CaCdO2 (calcium cadmium oxide) in P4/mmm | HSE12 | unit-cell volume (4 atoms): 53.54 Å³
Y6Al2C in Fm-3m | r²SCAN | unit cell volume: 914.1 Å³ | number of formula units Z: 4 | volume per atom: 25.39 Å³
Se in C2/m | PET-OMat-S+D3(BJ) (machine-learned potential) | volume of the conventional unit cell (16 atoms): 437.0 Å³ | volume per atom: 27.31 Å³
TiTaGe2 in Pmmm | r²SCAN | conventional cell volume (Z = 1): 64.68 Å³
Ac2La3Sb3As in P63/mcm | r²SCAN | unit-cell volume: 597.4 Å³ | number of formula units Z: 2
Ti-Nb-Mo compound TiNbMo4 in F-43m | r²SCAN | unit cell volume (Z = 4): 406.7 Å³ | volume per atom: 16.95 Å³
MgCuAs in I41md | GGA-PBEsol | unit cell volume: 210.9 Å³ | number of atoms in the cell: 12
PtNi3Cu3Al in R3m | GGA-PBEsol | unit cell volume (hexagonal axes): 281.3 Å³ | number of atoms in the cell: 24
T2-W5SiB2 | GGA-PBE | unit cell volume (32 atoms): 409.6 Å³
Ti-Nb-Ir-Cu compound Ti2Nb2IrCu in P4/mmm | r2SCAN+SOC | cell volume V (6 atoms): 94.96 Å³
Pd-Cd compound Pd2Cd3 in P-3m1 | HSE03 | volume of the unit cell (Z = 1): 100.2 Å³
Pu in Fddd | PET-OMat-S (machine-learned potential) | unit-cell volume: 141.8 Å³ | number of atoms in the cell: 8 | volume per atom: 17.72 Å³